formula  space group  system  method  a-axis phonon thermal conductivity κph [W/m·K]  κph ∥ b [W/m·K]  c-axis lattice thermal conductivity [W/m·K]
Mg3N3W  Cmcm, #63  at a temperature of 600 K  r2SCAN  5.6  5.4  5.1